Compound	Symmetry	Method	Result
AsMgZr	P4/nmm	r2SCAN	electrons per atom (filled shells, Zr 4d) 3.3; band centre from the Fermi level (filled shells, Zr 4d) -2.55 eV; electrons per atom (filled shells, As 4s) 1.6; band centre from the Fermi level (filled shells, As 4s) -11.94 eV; electrons per atom (filled shells, As 4p) 4.0; band centre from the Fermi level (filled shells, As 4p) -4.13 eV
NpO4Pa	R-3m	r²SCAN+U	electrons per atom (filled shells, Np 5f) 4.2; band centre from the valence band top (filled shells, Np 5f) -0.38 eV; electrons per atom (filled shells, O 2p) 4.6; band centre from the valence band top (filled shells, O 2p) -4.86 eV
C28H18N4O8Zn2	P-1	r²SCAN+rVV10	electrons per atom (filled shells, C 2p) 2.7; band centre from the valence band top (filled shells, C 2p) -4.63 eV; electrons per atom (filled shells, O 2p) 4.8; band centre from the valence band top (filled shells, O 2p) -2.96 eV
BaBr8CsFe2	P1	r²SCAN+U+rVV10	electrons per atom (filled shells, Cs 5p) 6.0; band centre from the valence band top (filled shells, Cs 5p) -7.36 eV; electrons per atom (filled shells, Ba 5p) 6.0; band centre from the valence band top (filled shells, Ba 5p) -12.36 eV; electrons per atom (filled shells, Fe 3d) 6.1; band centre from the valence band top (filled shells, Fe 3d) -5.08 eV
NiPd	Pmma	r2SCAN	electrons per atom (filled shells, Ni 3d) 8.7; band centre from the Fermi level (filled shells, Ni 3d) -1.89 eV; electrons per atom (filled shells, Pd 4d) 9.3; band centre from the Fermi level (filled shells, Pd 4d) -3.24 eV
NS2SeY4	P2/m	r2SCAN	electrons per atom (filled shells, S 3p) 4.7; band centre from the Fermi level (filled shells, S 3p) -5.10 eV
Cu12AuGa3	P4/mmm	r2SCAN	electrons per atom (filled shells, Cu 3d) 9.8; band centre from the Fermi level (filled shells, Cu 3d) -3.26 eV; electrons per atom (filled shells, Au 5d) 9.7; band centre from the Fermi level (filled shells, Au 5d) -5.23 eV; electrons per atom (filled shells, Ga 4s) 1.4; band centre from the Fermi level (filled shells, Ga 4s) -7.20 eV
AuBiBr6	P-1	r²SCAN+rVV10	electrons per atom (filled shells, Bi 6s) 2.0; band centre from the valence band top (filled shells, Bi 6s) -9.54 eV; electrons per atom (filled shells, Bi 6p) 2.0; electrons per atom (filled shells, Au 5d) 9.2; band centre from the valence band top (filled shells, Au 5d) -3.86 eV; electrons per atom (filled shells, Br 4p) 5.3
BCo3In	Pm-3m	r2SCAN	electrons per atom (filled shells, B 2p) 2.7; band centre from the Fermi level (filled shells, B 2p) -4.52 eV
CeKTe6Th	Amm2	r²SCAN+rVV10	electrons per atom (filled shells, Th 5f) 0.6; band centre from the Fermi level (filled shells, Th 5f) -1.48 eV; electrons per atom (filled shells, Te 5s) 1.8; band centre from the Fermi level (filled shells, Te 5s) -10.62 eV; electrons per atom (filled shells, Te 5p) 4.3; band centre from the Fermi level (filled shells, Te 5p) -2.16 eV
Cu4Sr3Zn2	C2/m	r2SCAN	electrons per atom (filled shells, Cu 3d) 9.8; band centre from the Fermi level (filled shells, Cu 3d) -3.05 eV; electrons per atom (filled shells, Zn 3d) 10; band centre from the Fermi level (filled shells, Zn 3d) -7.34 eV
NbRuIrZn	F-43m	r2SCAN	electrons per atom (filled shells, Zn 3d) 10; band centre from the Fermi level (filled shells, Zn 3d) -7.68 eV
K3Ag3As2	R-3m	r²SCAN+rVV10	electrons per atom (filled shells, As 4p) 4.4; band centre from the valence band top (filled shells, As 4p) -1.43 eV
BaGePtSn2	I4mm	r2SCAN	electrons per atom (filled shells, Sn 5p) 2.7; band centre from the Fermi level (filled shells, Sn 5p) -3.25 eV; electrons per atom (filled shells, Ge 4s) 1.6; band centre from the Fermi level (filled shells, Ge 4s) -8.42 eV; electrons per atom (filled shells, Ge 4p) 3.0; band centre from the Fermi level (filled shells, Ge 4p) -2.98 eV
Ni5O24P6Ti	R3	r²SCAN+U	electrons per atom (filled shells, O 2p) 5.0; band centre from the Fermi level (filled shells, O 2p) -3.26 eV
CoO5PZn	P-1	r²SCAN+U	electrons per atom (filled shells, O 2p) 5.1; band centre from the valence band top (filled shells, O 2p) -3.34 eV
VCrFeAl	F-43m	r2SCAN	electrons per atom (filled shells, Al 3p) 2.6; band centre from the Fermi level (filled shells, Al 3p) -3.50 eV
K2CdPdO4	P2/m	r2SCAN	electrons per atom (filled shells, O 2p) 5.0; band centre from the valence band top (filled shells, O 2p) -2.99 eV
Mn2PtGe	P4/mmm	r2SCAN	electrons per atom (filled shells, Mn 3d) 5.6; band centre from the Fermi level (filled shells, Mn 3d) -3.29 eV; electrons per atom (filled shells, Pt 5d) 9.0; band centre from the Fermi level (filled shells, Pt 5d) -3.96 eV; electrons per atom (filled shells, Ge 4s) 1.6; band centre from the Fermi level (filled shells, Ge 4s) -9.24 eV
Ac2LiS6Sb	P2_1/c	r2SCAN	electrons per atom (filled shells, Ac 6d) 1.7; electrons per atom (filled shells, Ac 5f) 0.5; band centre from the valence band top (filled shells, Ac 5f) -3.03 eV; electrons per atom (filled shells, Sb 5s) 1.3; band centre from the valence band top (filled shells, Sb 5s) -9.88 eV; electrons per atom (filled shells, Sb 5p) 2.4
AuBa2IrZn6	Fm-3m	r2SCAN	electrons per atom (filled shells, Ba 5p) 6.0; band centre from the Fermi level (filled shells, Ba 5p) -14.50 eV; electrons per atom (filled shells, Ir 5d) 8.7; band centre from the Fermi level (filled shells, Ir 5d) -2.99 eV; electrons per atom (filled shells, Au 5d) 9.7; band centre from the Fermi level (filled shells, Au 5d) -5.49 eV
CrGa2InS6	C2/c	r2SCAN	electrons per atom (filled shells, In 5s) 0.9; band centre from the valence band top (filled shells, In 5s) -6.42 eV; electrons per atom (filled shells, In 5p) 1.5; electrons per atom (filled shells, Ga 4s) 0.9; band centre from the valence band top (filled shells, Ga 4s) -7.96 eV; electrons per atom (filled shells, Ga 4p) 1.7
C11H19NO	P2_1	r²SCAN+rVV10	electrons per atom (filled shells, N 2p) 4.1; band centre from the valence band top (filled shells, N 2p) -4.57 eV
STeTi	P3m1	r²SCAN+rVV10	electrons per atom (filled shells, S 3p) 4.6; band centre from the Fermi level (filled shells, S 3p) -3.98 eV
B2LaRu3	P6/mmm	r2SCAN	electrons per atom (filled shells, La 5d) 2.1; band centre from the Fermi level (filled shells, La 5d) -2.61 eV; electrons per atom (filled shells, La 4f) 0.3; band centre from the Fermi level (filled shells, La 4f) -1.49 eV; electrons per atom (filled shells, Ru 4d) 7.2; band centre from the Fermi level (filled shells, Ru 4d) -2.39 eV
BaCo2Sn8	Cccm	r2SCAN	electrons per atom (filled shells, Ba 5p) 6.0; band centre from the Fermi level (filled shells, Ba 5p) -14.15 eV; electrons per atom (filled shells, Co 3d) 8.1; band centre from the Fermi level (filled shells, Co 3d) -1.64 eV; electrons per atom (filled shells, Sn 5s) 1.5; band centre from the Fermi level (filled shells, Sn 5s) -7.12 eV
CsSb2Se4	P-1	r²SCAN+rVV10	electrons per atom (filled shells, Cs 5p) 6.0; band centre from the valence band top (filled shells, Cs 5p) -8.31 eV; electrons per atom (filled shells, Sb 5s) 1.8; band centre from the valence band top (filled shells, Sb 5s) -8.58 eV; electrons per atom (filled shells, Sb 5p) 2.6; electrons per atom (filled shells, Se 4p) 4.5
Au4Ba2Ga3Si	P-4m2	r2SCAN	electrons per atom (filled shells, Ba 5p) 6.0; band centre from the Fermi level (filled shells, Ba 5p) -13.51 eV; electrons per atom (filled shells, Au 5d) 9.6; band centre from the Fermi level (filled shells, Au 5d) -5.03 eV; electrons per atom (filled shells, Ga 4s) 1.5; band centre from the Fermi level (filled shells, Ga 4s) -6.15 eV
La2Pt8Si	Amm2	r2SCAN	electrons per atom (filled shells, Si 3p) 2.8; band centre from the Fermi level (filled shells, Si 3p) -4.48 eV
Na4UTe5	I4/m	r²SCAN+rVV10	electrons per atom (filled shells, U 6d) 2.7; electrons per atom (filled shells, U 5f) 2.9; band centre from the Fermi level (filled shells, U 5f) -0.61 eV; electrons per atom (filled shells, Te 5s) 1.7; band centre from the Fermi level (filled shells, Te 5s) -9.88 eV; electrons per atom (filled shells, Te 5p) 4.6
CSi	P6_3mc	r2SCAN	electrons per atom (filled shells, Si 3p) 2.0; electrons per atom (filled shells, C 2p) 3.8; band centre from the valence band top (filled shells, C 2p) -3.67 eV
AgAuPtY	F-43m	r2SCAN	electrons per atom (filled shells, Y 4d) 2.1; band centre from the Fermi level (filled shells, Y 4d) -3.14 eV; electrons per atom (filled shells, Pt 5d) 9.2; band centre from the Fermi level (filled shells, Pt 5d) -2.65 eV; electrons per atom (filled shells, Ag 4d) 9.8; band centre from the Fermi level (filled shells, Ag 4d) -4.62 eV